First-principles data

According to DFT-LDA, Ga₅N₃O₃ [Pmm2] has a V/N of 12.0 Å³ per atom.

According to r2SCAN+rVV10, CsMgSbTe3 [P21/m] has a ⟨q_Bader⟩(Cs) of 0.78 e, a ⟨q_Bader⟩(Mg) of 1.59 e, a ⟨q_Bader⟩(Sb) of 0.68 e and a ⟨q_Bader⟩(Te) of -1.02 e.

At the DFT (r2SCAN) level, SrBi(BO₃)₂ [C2/c] shows a Sr 4d partial density of states at the Fermi level per eV per Sr atom of 0.034, a Bi 6s partial density of states at the Fermi level per eV per Bi atom of 0.62, a Bi 6p partial density of states at the Fermi level per eV per Bi atom of 0.018, a B 2p partial density of states at the Fermi level per eV per B atom of 0.026 and an O 2p partial density of states at the Fermi level per eV per O atom of 0.33.

According to DFT-LDA, a 2D sheet of InGa₂TeSe₂ (uniaxially strained in-plane by +1%, normal to a shortest lattice vector) has an orientationally averaged effective hole mass (harmonic average) of 0.218 m0, an elastic strain energy of 0.614 meV per atom and a σ2D (uniaxial, tensile positive) of 0.595 N/m.

According to DFT (r2SCAN), Si₂C₃ [C2/m] has an orientationally averaged effective hole mass (harmonic average) of 0.404 m0 and a median optical transition energy of 6.202 eV.

According to r2SCAN+rVV10, Rb2Ca2BiP [P4mm] has an average Bader volume of Rb of 33.9 Å^3, an average Bader volume of Ca of 16.3 Å^3, an average Bader volume of Bi of 66.3 Å^3 and an average Bader volume of P of 55.0 Å^3.

According to GAM, Sn₅Ge₄Si [I-4] has a V/N of 30.9 Å³ per atom.

At the r2SCAN+rVV10 level, Ni₃Sn₄(100) [C2/m] on a CuGaS₂(101) [I-42d] substrate shows a smallest cross-interface atomic separation of 2.09 Å.

According to DFT (r2SCAN), Tl₄CdPu₃O₁₂ [Im-3m] has a net magnetic moment μ of 0.30 μB/atom.

At the DFT (r2SCAN) level, HfNiIr₂ [P4/mmm] shows an Im ε_inter at ħω = 3 eV of 27 and an Im ε_inter at ħω = 5 eV of 12.

According to r2SCAN+rVV10, a neutral Sn vacancy (7-fold site) in Ni3Sn7 [Im-3m] (40-atom cell) (remark: doubtful) has a D(E) averaged from about 0.4 eV below to about 0.4 eV above EF of 0.524 states/eV per atom.

At the DFT (r2SCAN) level, GaZr₄N₃ [P6₃/mmc] shows an Im ε_inter at ħω = 3 eV of 8.2 and an Im ε_inter at ħω = 5 eV of 6.0.

At the MACE-MPA-0 (machine-learned potential) level, AlPTe2Se2 [P1] shows a B0 of 18 GPa.

According to DFT (r2SCAN), Sr₂AuIn₅ [Cmcm] has a nearest-neighbour bond length d(Au–In) of 2.70 Å, a distance between nearest indium atoms of 2.91 Å and a nearest-neighbour bond length d(Sr–In) of 3.40 Å.

According to r2SCAN+rVV10, KAgLa2Br8 [P2/m] has an average Bader volume of K of 21.3 Å^3, an average Bader volume of Ag of 20.8 Å^3, an average Bader volume of La of 22.1 Å^3 and an average Bader volume of Br of 41.4 Å^3.

At the DFT (r2SCAN) level, Mg2Rh2Ge3 [C2/m] shows an average Bader volume of Mg of 6.3 Å^3, an average Bader volume of Rh of 23.3 Å^3 and an average Bader volume of Ge of 19.0 Å^3.

According to r2SCAN+rVV10, Sr₃YSe₄ [Cmmm] has a plasma frequency ωp of 3.24 eV, an rms electron group velocity at EF of 6.67 ×10⁵ m/s, a ρ0λ product of 31.6 ×10⁻¹⁶ Ω m², a plasma frequency along the direction where it is lowest of 3.04 eV, a maximum Drude plasma frequency of 3.45 eV and a best-axis ρλ of 28.7 ×10⁻¹⁶ Ω m².

According to hybrid DFT (HSE06), GaAl7N7As [Pm] has a calculated max. energy gap near EF of 0.628 eV and a calculated energy of the lowest unoccupied state relative to the highest occupied state of 0.628 eV.

At the DFT (PBEsol) level, TiSiN₂O [Cc] shows a long-wavelength index of refraction (isotropic average) of 2.197.

At the r2SCAN+rVV10 level, BaSb [P-6m2] shows an energy above the convex hull of 24 meV per atom, an E_coh of 3.71 eV/atom, a volumetric mass density of 5.03 g/cc and a formation energy with SOC of -1.202 eV/atom.

According to DFT (r2SCAN), TaPt₁₂Al₃ [P4/mmm] has a V/N of 15.0 Å³ per atom.

According to r2SCAN+rVV10, InNbTe₂ [P-6m2] has a reflection dip wavelength λ_dip of 410 nm and a R_min at the reflectivity dip of 35 %.

At the DFT (r2SCAN) level, Nd₃Zn₁₁ [Immm] shows an elastic stiffness C44 of 49.2 GPa, an elastic stiffness C55 of 28.0 GPa and an elastic stiffness C66 of 43.8 GPa.

According to DFT (r2SCAN), La₂Rh₄PtSb₃ [P-4m2] has an unscreened Drude plasma energy of 3.26 eV, a minimum unscreened ħω_p over polarizations of 2.29 eV, an energy of the lowest-lying plasmon of 14.21 eV, a localised surface plasmon Q factor (−ε1/ε2) for 633 nm light of 0.07, a solar absorptance at zero transmittance of 45 % and a visible light transmission (VLT) through a 10 nm film of 31 %.

According to DFT (r2SCAN), Er2LuC2 [C2/m] (remark: 4f moments left out; the magnetic order is undecided) has a largest local moment of 0.06 μ_B, a net magnetization of 0.12 T and a magnitude of the spin polarisation P at the Fermi energy of 51 %.

At the r2SCAN+rVV10 level, K₂LiCoH₆ [Pnnm] shows a modulus of rigidity of 16 GPa and a Young's modulus of 39 GPa.

At the DFT (r2SCAN) level, Ti₄O [Pmmm] shows a formation enthalpy of -1.21 eV/atom.

According to DFT (r2SCAN), Cu₁₀Zn [C2/m] has an Im ε_inter at ħω = 3 eV of 6.5 and an Im ε_inter at ħω = 5 eV of 7.3.

According to DD-RSH-CAM, vanadium on the Bi site in tetragonal scheelite bismuth orthovanadate [I4₁/a] has a transition level ε(+2/+1) measured down from the CBM of 3.81 eV, a transition level ε(+1/0) measured from the VBM of 1.31 eV, a transition level ε(+1/0) measured down from the CBM of 2.59 eV, a transition level ε(0/-1) measured from the VBM of 2.54 eV and a transition level ε(0/-1) measured down from the CBM of 1.36 eV.

At the DFT (r2SCAN) level, Am₄NiCu₃ [Pm] shows a formation enthalpy of -0.10 eV/atom.

At the r2SCAN+rVV10 level, La₃Au₂Sb₃ [P6₃/mmc] shows a n(Sb 5s) per atom summed over filled states of 1.5, an occupied Sb 5s band center relative to the Fermi level of -9.75 eV, a n(Sb 5p) per atom summed over filled states of 3.7 and an occupied Sb 5p band center relative to the Fermi level of -2.73 eV.

At the r2SCAN+rVV10 level, CoV2S6 [C2/m] shows a square root of the a-axis mean-square displacement of S at 298 K of 0.098 Å, an rms displacement of S along the b axis at 298 K of 0.089 Å and a root-mean-square displacement of sulfur along the c axis at 298 K of 0.088 Å.